DFT results

crystal, space group, method, bulk over shear modulus, longitudinal sound speed [km/s], transverse sound speed [km/s], mean sound speed [km/s], Debye temperature [K], minimum lattice thermal conductivity [W/(m K)]
NaUI6, C2, r2SCAN+U, 1.92, 1.58, 0.88, 0.98, 82, 0.15